Calculated properties

crystal & space group & method & remark & heat of formation [eV per atom] & measured \\
\hline
Na$_{2}$CoPdO$_{4}$ & P2/m, no. 10 & r2SCAN+U & - & -1.27 & - \\
MgZnSnAl2 & I4mm & HSE06 & doubtful: it includes the strain energy of another functional's geometry & 0.06 & - \\
TiSnS$_{3}$Se & Pm, no. 6 & HSE06+D3(BJ) & - & -0.96 & - \\
NaAl(CO$_{3}$)(OH)$_{2}$ & Imma, no. 74 & r²SCAN & - & -1.97 & formation enthalpy -1964 kJ/mol (dawsonite, 298.15 K) \\